Simulation summary

| Crystal | Space group | Method | Remark | Result |
|---|---|---|---|---|
| trigonal In₃C₂F | P3, #143 | r2SCAN meta-GGA | - | conventional cell volume (72 atoms) 1379 Å³ |
| NaBa | Cmcm | GGA-PBE | - | conventional cell volume (8 atoms) 418.9 Å³ |
| trigonal TiMo₃S₆Te₂ | P3m1, #156 | HSE06+D3(BJ) | - | conventional cell volume 221.5 Å³; number of formula units Z 1 |
| tetragonal Ti₂HfGa₅ | I4mm, #107 | PET-OMat-S (machine-learned potential) | - | conventional cell volume (Z = 2) 269.5 Å³ |
| 2H-NbSe₂ | - | r²SCAN+rVV10 | - | conventional cell volume (Z = 2) 136.0 Å³ |
| HfPtNi4 | F-43m | GGA-PBEsol | - | conventional cell volume 296.4 Å³; number of atoms in the cell 24 |
| HfTi2Ru3 | P4/mmm | r2SCAN meta-GGA | - | conventional cell volume (6 atoms) 91.44 Å³ |
| monoclinic Ca₂Ir₃Al₉ | C2/c, #15 | r2SCAN meta-GGA | - | conventional cell volume 944.2 Å³; number of atoms in the cell 56 |
| monoclinic ordered ZrSi₀.₇₅Ge₁.₂₅ | Cm, #8 | BEEF-vdW | - | conventional cell volume (24 atoms) 428.7 Å³ |
| Gd2Au2In | P4/mbm | MACE-MPA-0 (machine-learned potential) | - | conventional cell volume (Z = 2) 245.7 Å³ |
| tetragonal Mg₂CdZnO₄ | I4̄2m, #121 | r2SCAN meta-GGA | - | conventional cell volume (16 atoms) 204.8 Å³; volume per atom 12.80 Å³ |
| triclinic PdRuMoO₆ | P1, #1 | r2SCAN meta-GGA | - | conventional cell volume 826.6 Å³; number of formula units Z 8 |
| tetragonal SrRhGeSi₂ | I4mm, #107 | r²SCAN+SOC | - | conventional cell volume 187.3 Å³; number of atoms in the cell 10; volume per atom 18.73 Å³ |
| tetragonal Cs₂LiInCl₆ | P4/mmm, #123 | GGA-PBE | - | conventional cell volume (Z = 1) 305.7 Å³; volume per atom 30.57 Å³ |
| hexagonal SrCo₉P₅ | P6₃/mmc, #194 | GGA-PBE | - | conventional cell volume 381.6 Å³; number of formula units Z 2; volume per atom 12.72 Å³ |
| tetragonal Zr₂InGe | P4/mmm, #123 | GGA-PBEsol | - | conventional cell volume 79.02 Å³; number of atoms in the cell 4 |
| cubic CaLaInSn | F4̄3m, #216 | GGA-PBEsol | - | conventional cell volume 456.0 Å³; number of atoms in the cell 16 |
| Cr4Mg2CAs | P-3m1 | HSE06 hybrid DFT | doubtful | conventional cell volume 134.7 Å³; number of formula units Z 1 |
| tetragonal Ca₆MgZrIr | P4/nmm, #129 | r2SCAN meta-GGA | - | conventional cell volume 630.5 Å³; number of formula units Z 2 |
| Zr3TiPt4Si4 | Pm | GGA-PBEsol | - | conventional cell volume (12 atoms) 188.4 Å³ |
| zinc-blende RuC | - | r2SCAN meta-GGA | - | conventional cell volume 93.04 Å³; number of formula units Z 4 |
| orthorhombic LiAgS | Pmn2₁, #31 | r²SCAN+D3(BJ) | - | conventional cell volume 103.6 Å³; number of atoms in the cell 6 |
| cubic CsKSnCl₆ | F4̄3m, #216 | GGA-PBEsol | - | conventional cell volume (Z = 4) 1049 Å³ |
| hexagonal ZnTe | P6₃mc, #186 | RPBE | - | conventional cell volume (Z = 4) 245.0 Å³ |